First-principles data

| formula | space group | case | functional | result |
|---|---|---|---|---|
| C₂₄H₂₆Cr | P1̄, triclinic | - | r2SCAN+rVV10 shifted to the HSE06 gap | refractive index at 589 nm (at 25° from a) 1.65; refractive index at 589 nm (at 37° from b) 1.87; refractive index at 589 nm (at 53° from b) 2.31 |
| C₁₀H₁₁BrN₃O₃Re | P1̄, triclinic | - | r2SCAN+rVV10 | volume 11.1 Å³ per atom |
| K₃TmV₂O₈ | P3̄m1, trigonal | - | r²SCAN | bulk over shear modulus 1.79; longitudinal sound speed 4.85 km/s; transverse sound speed 2.75 km/s; mean sound speed 3.06 km/s; Debye temperature 361 K; minimum lattice thermal conductivity 0.91 W/(m K) |
| Ti₃Zn₂Ga | P4/mmm, tetragonal | +1.5% (001) biaxial strain | PET-OMat-S (machine-learned potential) | volume 15.7 Å³ per atom |
| PdPO₄·H₂O | C2/c, monoclinic | - | r²SCAN | mean electron effective mass 4.40 electron masses |
| FrBaSbS₄ | P2₁/m, monoclinic | - | r2SCAN+rVV10 | volume 33.4 Å³ per atom |
| ZnGaAlS₄(100) surface | I4̄, tetragonal | - | r²SCAN | surface energy 0.69 J/m² |
| KSnBi | Imm2, orthorhombic | - | r²SCAN | density 5.43 g/cm³; cohesive energy 2.44 eV/atom |